Formula & Space group & Theory & Result \\
\hline
MnRhO4 & P21/c & r2SCAN+U & mean Bader basin volume (Mn) 6.7 Å³; mean Bader basin volume (Rh) 10.5 Å³; mean Bader basin volume (O) 10.5 Å³ \\
FeRh2Pt & P4/mmm & r2SCAN meta-GGA & mean Bader basin volume (Fe) 9.7 Å³; mean Bader basin volume (Rh) 14.5 Å³; mean Bader basin volume (Pt) 16.8 Å³ \\